{"compound": "trigonal CaAlGe2", "space_group": "P-3m1, No. 164", "method": "r2SCAN", "interband part of Im ε(ω) at a photon energy of 0.5 eV": 2.7, "interband part of Im ε(ω) at a photon energy of 0.75 eV": 2.8, "interband part of Im ε(ω) at a photon energy of 1 eV": 3.3, "interband part of Im ε(ω) at a photon energy of 1.25 eV": 4.0, "interband part of Im ε(ω) at a photon energy of 1.5 eV": 6.9, "interband part of Im ε(ω) at a photon energy of 2 eV": 12}
{"compound": "rhombohedral La3MgPd8", "space_group": "R3m, No. 160", "method": "r2SCAN", "interband part of Im ε(ω) at a photon energy of 3 eV": 15, "interband part of Im ε(ω) at a photon energy of 5 eV": 8.5}
{"compound": "monoclinic CoTh2Br2", "space_group": "C2/m, No. 12", "method": "r2SCAN+rVV10", "interband part of Im ε(ω) at a photon energy of 0.5 eV": 7.6, "interband part of Im ε(ω) at a photon energy of 0.75 eV": 13, "interband part of Im ε(ω) at a photon energy of 1 eV": 10, "interband part of Im ε(ω) at a photon energy of 1.25 eV": 6.1, "interband part of Im ε(ω) at a photon energy of 1.5 eV": 6.9, "interband part of Im ε(ω) at a photon energy of 2 eV": 5.8}
{"compound": "tetragonal MgTi5Mn4", "space_group": "P4/mmm, No. 123", "method": "r2SCAN", "interband part of Im ε(ω) at a photon energy of 0.5 eV": 69, "interband part of Im ε(ω) at a photon energy of 0.75 eV": 54, "interband part of Im ε(ω) at a photon energy of 1 eV": 37, "interband part of Im ε(ω) at a photon energy of 1.25 eV": 34, "interband part of Im ε(ω) at a photon energy of 1.5 eV": 26, "interband part of Im ε(ω) at a photon energy of 2 eV": 24}
{"compound": "tetragonal FeIr2", "space_group": "I4/mmm, No. 139", "method": "r2SCAN", "interband part of Im ε(ω) at a photon energy of 0.5 eV": 159, "interband part of Im ε(ω) at a photon energy of 0.75 eV": 108, "interband part of Im ε(ω) at a photon energy of 1 eV": 81, "interband part of Im ε(ω) at a photon energy of 1.25 eV": 64, "interband part of Im ε(ω) at a photon energy of 1.5 eV": 53, "interband part of Im ε(ω) at a photon energy of 2 eV": 40}
{"compound": "monoclinic Sc6Si2SbSe3", "space_group": "C2/m, No. 12", "method": "r2SCAN", "interband part of Im ε(ω) at a photon energy of 3 eV": 10, "interband part of Im ε(ω) at a photon energy of 5 eV": 8.2}
{"compound": "orthorhombic Y4Pd3Au", "space_group": "Pmm2, No. 25", "method": "r2SCAN", "interband part of Im ε(ω) at a photon energy of 0.5 eV": 44, "interband part of Im ε(ω) at a photon energy of 0.75 eV": 45, "interband part of Im ε(ω) at a photon energy of 1 eV": 30, "interband part of Im ε(ω) at a photon energy of 1.25 eV": 24, "interband part of Im ε(ω) at a photon energy of 1.5 eV": 17, "interband part of Im ε(ω) at a photon energy of 2 eV": 13}
{"compound": "tetragonal SrGa2Si2", "space_group": "I4/mmm, No. 139", "method": "r2SCAN", "interband part of Im ε(ω) at a photon energy of 3 eV": 27, "interband part of Im ε(ω) at a photon energy of 5 eV": 6.9}